Calculated properties

Crystal & Symmetry & Theory & Result \\
\hline
LaCuSb & P-6m2 & BEEF-vdW & conventional cell volume 75.94 Å³; number of formula units Z 1 \\
corundum-type Ga$_{2}$O$_{3}$ & - & GFN1-xTB (tight binding) & cell volume (hexagonal axes, Z = 6) 312.6 Å³ \\
Y$_{2}$CuPaO$_{6}$ & R$\bar{3}$m & DFT-r2SCAN & volume of the conventional unit cell (hexagonal axes, 30 atoms) 427.2 Å³ \\
K$_{2}$HfH$_{6}$ & P$\bar{6}$2m & DFT-PBEsol & volume of the unit cell 110.2 Å³; number of formula units Z 1 \\
PtCo2NiIrAl5 & Cm & MACE-MPA-0 (machine-learned potential) & unit cell volume (40 atoms) 511.4 Å³; volume per atom 12.78 Å³ \\
MnHg$_{3}$ & P4/mmm & DFT-PBEsol & unit cell volume 78.46 Å³; number of atoms in the cell 4; volume per atom 19.61 Å³ \\
V$_{6}$BiSb & P$\bar{6}$m2 & DFT-PBE & unit-cell volume (Z = 1) 127.8 Å³ \\
hexagonal ZnS & - & HSE06+D3 & volume of the unit cell 77.00 Å³; number of formula units Z 2 \\